{"compound": "cubic Y₃Al₅O₁₂(110) deposited on cubic BaF₂(110)", "method": "r2SCAN+rVV10", "minimum interfacial distance [Å]": 1.78}
{"compound": "hexagonal Hf(101̄1) deposited on orthorhombic BaTiO₃(010)", "method": "r2SCAN+rVV10", "minimum interfacial distance [Å]": 2.07, "interfacial dipole shift [eV]": 0.471}
{"compound": "tetragonal Hf₃Ge(110) deposited on hexagonal WS₂(0001)", "method": "r2SCAN+rVV10", "minimum interfacial distance [Å]": 2.43, "interfacial dipole shift [eV]": -0.63}
{"compound": "Fm-3m Pt(111) on Pmn21 Cu3AsS4(010)", "method": "r2SCAN+rVV10", "minimum interfacial distance [Å]": 2.26, "interfacial dipole shift [eV]": 0.677}
{"compound": "cubic Pt(111) deposited on cubic LaNi₂(111)", "method": "r2SCAN+rVV10", "minimum interfacial distance [Å]": 2.48, "Φ(Pt) − Φ(LaNi₂) [eV]": 2.37}
{"compound": "tetragonal NbAs(001) deposited on orthorhombic FeP₂(101)", "method": "r2SCAN+rVV10", "minimum interfacial distance [Å]": 2.35}
{"compound": "P41212 SiO2(101) on C2/c Ta2O5(100)", "method": "r2SCAN+rVV10", "minimum interfacial distance [Å]": 1.64}
{"compound": "cubic Au(100) deposited on trigonal CuScS₂(112̄0)", "method": "r2SCAN+rVV10", "minimum interfacial distance [Å]": 2.52, "interfacial dipole shift [eV]": 0.687}